DFT results

Mg5Cu2O7 (C2/m, no. 12) by SevenNet-0 (machine-learned potential) => unit cell volume (28 atoms) 268.4 Å³
tantalum (Im-3m, no. 229) by LDA => unit cell volume (2 atoms) 34.29 Å³
ordered Sn0.5Si0.5O2 (P21, no. 4) by MACE-MPA-0 (machine-learned potential) => unit cell volume 188.8 Å³, number of atoms in the cell 12, volume per atom 15.73 Å³
MnCo3 (P-6m2, no. 187) by MEAM (force field) => unit cell volume (4 atoms) 45.04 Å³, volume per atom 11.26 Å³
SnGe2O6 (C222, no. 21) by LDA => unit cell volume 321.3 Å³, number of formula units Z 2
Ba3Ga4Ge2 (C2/m) by r²SCAN => unit cell volume (Z = 2) 506.0 Å³
HfTa3Ge2 (P4mm, no. 99) by PBE => unit cell volume 107.4 Å³, number of atoms in the cell 6
MoAs2 (I4/mmm) by vdW-DF-C09 => unit cell volume (Z = 2) 97.64 Å³